First-principles data

Calculations on Ti2Au5As2 (P-1) with r2SCAN+rVV10 yield a cell volume (Z = 8) of 1257 Å³.
Calculations on ThGd (Pm-3m) with r2SCAN (remark: not the ground state) yield a unit cell volume (2 atoms) of 65.31 Å³.
Calculations on BaGeAs2O8 (C2/m) with PBEsol yield a conventional cell volume of 334.4 Å³, a number of formula units Z of 2 and a volume per atom of 13.94 Å³.
With PET-OMat-S (machine-learned potential), we obtain for Cd2PbGeAs4 (I-4) a volume of the unit cell (Z = 2) of 460.1 Å³ and a volume per atom of 28.76 Å³.
With PET-OMat-S (machine-learned potential), we obtain for hafnium mononitride (Immm) a cell volume of 46.60 Å³ and a number of atoms in the cell of 4.
With r2SCAN, we obtain for Ca26Hg(O2)27 (I4/mmm) a unit cell volume (162 atoms) of 1950 Å³.
Calculations on Ca3P2O8 (Cmce) with PBEsol yield a unit cell volume (52 atoms) of 655.1 Å³.
With HSE06, we obtain for La4P3Sb (Cmmm) a unit cell volume of 469.8 Å³, a number of atoms in the cell of 16 and a volume per atom of 29.36 Å³.
With vdW-DF-cx, we obtain for PbZnTe2 (P3m1) a cell volume (Z = 1) of 142.8 Å³ and a volume per atom of 35.69 Å³.
With LDA, we obtain for Nb2Pd (I4/mcm) a volume of the conventional unit cell (Z = 4) of 200.5 Å³.
Calculations on SnPtSSe3 (Pm) with r2SCAN+D3(BJ) yield a cell volume V (Z = 1) of 136.9 Å³.
Calculations on CaGa2H2 (P-3m1) with rev-vdW-DF2 yield a volume of the unit cell of 70.95 Å³, a number of atoms in the cell of 5 and a volume per atom of 14.19 Å³.
With r2SCAN, we obtain for MgCdMn4Te6 (P3m1) (remark: not the ground state) a cell volume (12 atoms) of 396.3 Å³.
Calculations on C7Si5 (P3m1) with PET-OMat-S (machine-learned potential) yield a volume of the unit cell of 122.1 Å³ and a number of formula units Z of 1.
Calculations on V7Au (Pm-3) with r2SCAN yield a cell volume V of 110.2 Å³ and a number of atoms in the cell of 8.
With MS2, we obtain for beta-Li3N (P63/mmc) a unit-cell volume (Z = 2) of 65.41 Å³ and a volume per atom of 8.176 Å³.